Computed values

Task: estimate the r2SCAN with HSE06 band edges result for Sm on Cd's site in CdSbS2Cl (Pnma) (in the growth that favours it most).
Answer: defect formation energy with EF halfway between the VBM and CBM 0.63 eV

Task: estimate the HSE06 + SOC result for Cd2ClP3 (C2/c).
Answer: intrinsic electrical conductivity in the most conductive direction divided by the relaxation time at 900 K 5.8e-05 ×10¹⁸ per Ω m s, undoped conductivity-to-relaxation-time ratio in the second most conductive principal direction at 900 K 4.8e-05 ×10¹⁸ per Ω m s and relaxation-time-normalized conductivity at 900 K (undoped, third-highest principal value) 3.3e-05 ×10¹⁸ per Ω m s

Task: estimate the r2SCAN result for BaGe2HfO7 (C2) (at 300 K).
Answer: median group velocity of heat-carrying phonons along the direction of lowest thermal conductivity 1.9 km/s and median lifetime of heat-carrying phonons along the direction of lowest thermal conductivity 6.1 ps

Q: What does r2SCAN give for Ca3Mg4Sc (P4/mmm)?
A: The volume-specific absorption cross-section σ_abs/V of a small sphere in H₂O (400–700 nm) is 31 μm²/μm³ and the volume-specific absorption cross-section σ_abs/V of a small sphere in H₂O (700–1350 nm) is 7.6 μm²/μm³.